Calculated properties

formula, space group, functional, result
Zr2SnC MAX phase, P6_3/mmc, r2SCAN meta-GGA, percent change of axes for 1 percent of volume (a) 0.35; percent change of axes for 1 percent of volume (c) 0.29
BaAg5, P6/mmm, r2SCAN meta-GGA, percent change of axes for 1 percent of volume (a) 0.43; percent change of axes for 1 percent of volume (c) 0.15
α-NbO2, I4_1/a, r2SCAN meta-GGA, percent change of axes for 1 percent of volume (a) 0.36; percent change of axes for 1 percent of volume (c) 0.28
Ba4Sc3O10, I4/mmm, r2SCAN meta-GGA, percent change of axes for 1 percent of volume (a) 0.33; percent change of axes for 1 percent of volume (c) 0.34
inverse spinel NiGa2O4, P4_122, r²SCAN+U, percent change of axes for 1 percent of volume (a) 0.33; percent change of axes for 1 percent of volume (c) 0.33
ScIr3Si7, R-3c, r2SCAN meta-GGA, percent change of axes for 1 percent of volume (a) 0.33; percent change of axes for 1 percent of volume (c) 0.34
CaZn2Sb2, P-3m1, r²SCAN+rVV10, percent change of axes for 1 percent of volume (a) 0.29; percent change of axes for 1 percent of volume (c) 0.42
ZnIn2SnAs4, I-42m, r²SCAN+rVV10, percent change of axes for 1 percent of volume (a) 0.34; percent change of axes for 1 percent of volume (c) 0.31
BaSiO3, P212121, r2SCAN meta-GGA, percent change of axes for 1 percent of volume (a) 0.24; percent change of axes for 1 percent of volume (b) 0.26; percent change of axes for 1 percent of volume (c) 0.51